Simulation summary

Sr3Ti2SnO9 (space group P-3m1) was studied in MACE-MPA-0 (machine-learned potential), where its unit-cell volume equals 191.1 Å³ and its number of atoms in the cell equals 15. Cs2ClI (space group R-3m) was studied in MACE-MPA-0 (machine-learned potential), where its conventional cell volume (hexagonal axes) equals 613.2 Å³ and its number of formula units Z equals 3. SnReSe4 (space group P2/m) was studied in DFT (LDA) (remark: doubtful), where its unit cell volume equals 132.6 Å³ and its number of formula units Z equals 1. PbOsPAs (space group P3m1) was studied in DFT (LDA), where its cell volume equals 93.30 Å³ and its number of atoms in the cell equals 4.